Q: What does r2SCAN+DMFT at 600 K with a fixed double counting give for Ta2MnAl3 (R-3m) (double counting: fixed, kelvin: 600)?
A: The magnetic-ion character at the poorer band edge in DMFT, set to 0 if gapless or if a wide band determines the gap is 0.00 %.